bixbyite In2O3, C–vacancy defect pair (C_O–V_O) by HSE06 (remark: the host may rearrange around C_O–v_O(+4)) → binding energy Eb (C_O[+2] + V_O[+2] -> (C_O-V_O)[+4], > 0 is attractive) -0.11 eV
3C-SiC, B–vacancy defect pair (B_Si–V_Si) by HSE06 (remark: B_Si–v_Si(0) can rearrange into a lower defect; B_Si–v_Si can rearrange into a lower defect; v_Si can rearrange into a lower defect) → binding energy Eb (EF at midgap, > 0 is attractive) 0.20 eV, binding energy Eb (neutral defects, > 0 is attractive) 0.92 eV
ferroelectric orthorhombic HfO2, La–La defect pair (La_Hf–La_Hf) by r2SCAN (remark: the host may rearrange around La_Hf–La_Hf(+2); the host may rearrange around La_Hf(+1)) → binding energy Eb (La_Hf[+1] + La_Hf[+1] -> (La_Hf-La_Hf)[+2], > 0 is attractive) -0.01 eV
zinc-blende Si0.5Ge0.5 in F-43m, C–vacancy defect pair (C_Si–V_Ge), ordered alloy structure by HSE06 (remark: C_Si–v_Ge(-2) can rearrange into a lower defect; C_Si(0) can rearrange into a lower defect; v_Ge(-2) can rearrange into a lower defect) → binding energy Eb (C_Si[0] + V_Ge[-2] -> (C_Si-V_Ge)[-2], > 0 is attractive) 0.34 eV